Calculated properties

1. Al2Pt3Ti [P-3m1, #164]: r²SCAN hyperbolic bandwidth 0.00 eV, average interband ε₂ between 800 and 2500 nm 38
2. In0.54Zn0.39Ga0.07Ox glass: r2SCAN with HSE06's shift (remark: a learned potential made the glass) n (λ = 633 nm) 2.132
3. pectolite (Ca2HNaO9Si3), calcium vacancy, lattice site 2i, frac. coords [0.36, 0.42, 0.15]: HSE trap level Et − Ev (-/2-) 1.86 eV, trap depth Ec − Et (-/2-) 4.90 eV
4. BiPdSb [P21/m, #11]: r2SCAN+rVV10 Pd-site Vzz -1.98 ×10²¹ V/m², EFG asymmetry parameter η at the Pd site 0.95, magnitude of e²qQ/h at the Pd site 31.5 MHz, highest pure quadrupole resonance frequency of palladium 8.40 MHz, Bi-site Vzz 5.88 ×10²¹ V/m², EFG asymmetry parameter η at the Bi site 0.74
5. BaHgO2 [R-3m], at 600 K: r²SCAN frequency at which the normalised accumulated lattice thermal conductivity reaches 50% 32 cm-1, frequency at which the normalised accumulated lattice thermal conductivity reaches 90% 94 cm-1
6. Ag4Se2F [Cmcm]: r²SCAN interband contribution to ε2 at 0.5 eV 1.3, interband contribution to ε2 at 0.75 eV 5.8, interband contribution to ε2 at 1 eV 7.7, interband contribution to ε2 at 1.25 eV 10, interband contribution to ε2 at 1.5 eV 5.5, interband contribution to ε2 at 2 eV 2.7
7. Mg2P2Se6 [R-3, #148], bromine substituting for selenium, defect formation energy minimized over growth conditions: r2SCAN+rVV10 with HSE06 band edges energy of formation for net charge +1 with the electron chemical potential at the VBM 0.09 eV, energy of formation for net charge 0 with the electron chemical potential at the VBM 1.35 eV, energy of formation for net charge -1 with the electron chemical potential at the VBM 2.93 eV
8. ordered CdTe0.5S0.5 [I-42d, #122]: r2SCAN+rVV10 modulus of rigidity 15 GPa, modulus of elasticity 41 GPa